{"formula": "ScAuAl", "sg": "No. 190", "xc": "r²SCAN", "bulk modulus [GPa]": 115}
{"formula": "Ni5PdSe8", "sg": "F-43m", "xc": "r²SCAN", "bulk modulus [GPa]": 92}
{"formula": "CoPt4", "sg": "R-3m", "xc": "r²SCAN", "bulk modulus [GPa]": 253}
{"formula": "Ba2Ag2TeSe2", "sg": "No. 12", "xc": "r²SCAN+rVV10", "bulk modulus [GPa]": 40}
{"formula": "Tl2SCl4Br2", "sg": "No. 139", "xc": "r²SCAN", "bulk modulus [GPa]": 20}
{"formula": "ScCl3", "sg": "P63/m", "xc": "SevenNet-l3i5 (machine-learned potential)", "remark": "doubtful: it relaxed to a cell whose proportions differ from the given one's by over 8%", "bulk modulus [GPa]": 7}
{"formula": "Nd3Mn4Sn4", "sg": "No. 71", "xc": "r²SCAN", "bulk modulus [GPa]": 70}
{"formula": "K2RaSnTe4", "sg": "No. 121", "xc": "r²SCAN+rVV10", "bulk modulus [GPa]": 20}